First-principles data

formula, symmetry, theory, remark, B/G, longitudinal elastic wave velocity (vl) [km s⁻¹], transverse acoustic velocity [km s⁻¹], average sound velocity [km s⁻¹], Debye temperature TD [K], minimum lattice thermal conductivity [W m-1 K-1]
MgKAs, "P4/nmm, no. 129", r2SCAN+rVV10, -, 1.57, 4.52, 2.65, 2.94, 294, 0.62
Pt9Rh2Co, "P4/mmm, no. 123", r2SCAN, "metallic, and in good metals electrons carry most of the heat", 2.94, 4.44, 2.15, 2.41, 293, 0.81
InTi3N, "Cmcm, no. 63", r2SCAN, "metallic, and in good metals electrons carry most of the heat", 1.75, 6.43, 3.66, 4.07, 491, 1.3
BaCu2P2S6, P-1, r2SCAN, -, 2.24, 4.23, 2.24, 2.50, 260, 0.59
Mn2O3, R-3, r2SCAN+U, -, 2.87, 7.37, 3.59, 4.04, 558, 1.7
InGdBa3S6, "R-3c, no. 167", r2SCAN+rVV10, -, 1.76, 4.39, 2.50, 2.77, 277, 0.59
InCr2S4, Fd-3m, r2SCAN, "metallic, and in good metals electrons carry most of the heat", 3.63, 5.25, 2.36, 2.66, 291, 0.75
Li2PdP2O7, Imma, r2SCAN, -, 1.51, 4.33, 2.57, 2.84, 365, 0.98
MoP2O7, "P21, no. 4", r2SCAN+U, -, 1.85, 5.93, 3.33, 3.70, 460, 1.2
Ca2Cu4AlSi3, P-4m2, r2SCAN, "metallic, and in good metals electrons carry most of the heat", 1.76, 6.12, 3.48, 3.87, 455, 1.1
C13H10ClNO3S, "P-1, no. 2", r2SCAN+rVV10, -, 2.04, 3.71, 2.02, 2.25, 308, 0.91
CuPd5Te8, F-43m, r2SCAN+rVV10, "metallic, and in good metals electrons carry most of the heat", 4.77, 3.65, 1.48, 1.67, 171, 0.43
NbIrCuIn, F-43m, r2SCAN, -, 6.31, 4.45, 1.61, 1.83, 216, 0.67
Pd3Mg4, "R-3, no. 148", r2SCAN, "metallic, and in good metals electrons carry most of the heat", 2.77, 4.71, 2.32, 2.61, 306, 0.81
GaFe14V, "Cmmm, no. 65", r2SCAN, "metallic, and in good metals electrons carry most of the heat", 2.13, 5.86, 3.15, 3.51, 458, 1.3
Ba2BO3Br, "P-3m1, no. 164", r2SCAN, -, 2.19, 4.06, 2.16, 2.42, 261, 0.61